First-principles data

orthorhombic MnPd2 in Pnma | r2SCAN | vibrational entropy S_vib at T = 50 K 9.6 J/(mol K) | vibrational entropy S_vib at T = 100 K 35.4 J/(mol K) | vibrational entropy S_vib at T = 200 K 77.4 J/(mol K) | vibrational entropy S_vib at T = 298 K 105.3 J/(mol K) | vibrational entropy S_vib at T = 600 K 156.3 J/(mol K) | vibrational entropy S_vib at T = 1000 K 194.1 J/(mol K)
rhombohedral Sr2Zr7O16 in R-3 | r2SCAN, harmonic | first phonon band gap edge ratio from r2SCAN (upper/lower, 1 when there is no gap) 1.04 | zero-point energy (r2SCAN) 65.2 meV/atom | r²SCAN-calculated S_vib at 298 K 468 J/(mol K)
monoclinic dirhenium decachloride (ReCl5) in P21/c | r2SCAN+rVV10 | energy above the convex hull 0.0 meV/atom | atomisation energy per atom 3.28 eV atom⁻¹ | DOS(E_F) 0.49 per eV per atom | γ_bare 1.38 ×10⁻⁴ k_B/K per atom | mass density 4.13 g/cc | SOC-corrected formation energy -0.852 eV atom⁻¹; vs expt.: density = 3.9 g/cm³ (monoclinic), formation enthalpy = -89 kcal/mol (single crystal, 298 K)
orthorhombic LaMg3Ga2 in Immm | r2SCAN | energy above the convex hull 72 meV/atom | atomisation energy per atom 2.82 eV atom⁻¹ | DOS(E_F) 0.20 per eV per atom | γ_bare 2.88 mJ/(mol K²) | mass density 4.19 g/cc
W5Mo4 in C2/m | r2SCAN | energy above the convex hull 5 meV/atom | atomisation energy per atom 6.93 eV atom⁻¹ | DOS(E_F) 0.45 per eV per atom | γ_bare 9.63 mJ/(mol K²) | mass density 15.23 g/cc | SOC-corrected formation energy 0.006 eV atom⁻¹
MgCdTeSe in Cc | r2SCAN+rVV10 | isochoric molar heat capacity at 50 K 40.8 J/(mol K) | isochoric molar heat capacity at 100 K 69.2 J/(mol K) | isochoric molar heat capacity at 200 K 89.2 J/(mol K) | isochoric molar heat capacity at 298 K 94.8 J/(mol K) | isochoric molar heat capacity at 600 K 98.4 J/(mol K) | isochoric molar heat capacity at 1000 K 99.2 J/(mol K)
ScTi5W2Zn4 in I4/mmm | PBEsol+DMFT | Sommerfeld coefficient 36.95 mJ/(mol K²)
orthorhombic SrAu5Al2As in Pmmn | PET-MAD, harmonic, on a structure that the potential relaxed and DFT didn't | MLIP ratio of the top to the bottom of the first phonon gap (1 if gapless) 1.09 | MLIP zero-point energy E_ZPE 21.9 meV/atom | S_vib (298 K, MLIP) 407.7 J/(mol K)
Al0.68Si0.32O0.99N0.45 glass | r2SCAN+rVV10 (remark: a learned potential made the glass) | S_vib(300 K) 1.48 k_B per atom | zero point energy E_ZP 97.7 meV/atom
monoclinic MgNiSi2O6 in C2/c | r2SCAN+U | isochoric molar heat capacity at 50 K 10 J/(mol K) | isochoric molar heat capacity at 100 K 49 J/(mol K) | isochoric molar heat capacity at 200 K 119 J/(mol K) | isochoric molar heat capacity at 298 K 162 J/(mol K) | isochoric molar heat capacity at 600 K 218 J/(mol K) | isochoric molar heat capacity at 1000 K 237 J/(mol K)
trigonal BaCo4Pt2 in P-3 | PET-OMat, harmonic, on a structure that the potential relaxed and DFT didn't | MLIP ratio of the top to the bottom of the first phonon gap (1 if gapless) 1 | MLIP zero-point energy E_ZPE 27.7 meV/atom | S_vib (298 K, MLIP) 255.5 J/(mol K)
NbO in Pm-3m, +1% uniaxial strain along [111] | PBEsol+DMFT | Sommerfeld coefficient 2.576 mJ/(mol K²); vs expt.: unstrained NbO (ordered defect NaCl, Pm-3m): Sommerfeld coefficient = 2.48 mJ/(mol K²)